Computed values

| compound | space group | functional | result |
|---|---|---|---|
| PrCu3Fe4O12 | Im-3 | r2SCAN+U | highest spin magnetic moment μ_spin in any atom-centred sphere with 4f moments left out 3.91 μ_B; energy change from the most favourable altermagnetic order to the most favourable competing order -54 meV per magnetic atom |
| ErCu(TeO3)2Cl | P21/c | r2SCAN+U | highest spin magnetic moment μ_spin in any atom-centred sphere with 4f moments left out 0.71 μ_B; energy change from the most favourable altermagnetic order to the most favourable competing order -3.3 meV per magnetic atom |
| Dy3NiGaS7 | P63 | r2SCAN meta-GGA | highest spin magnetic moment μ_spin in any atom-centred sphere with 4f moments left out 1.36 μ_B; average spin splitting within 1 eV below the valence band maximum 0.025 eV; average spin splitting within 1 eV above the conduction band minimum 0.012 eV; energy change from the most favourable altermagnetic order to the most favourable competing order -0.1 meV per magnetic atom |
| Pr2Fe2O3S2 | I4/mmm | r2SCAN meta-GGA | highest spin magnetic moment μ_spin in any atom-centred sphere with 4f moments left out 3.20 μ_B; energy change from the most favourable altermagnetic order to the most favourable competing order -46 meV per magnetic atom |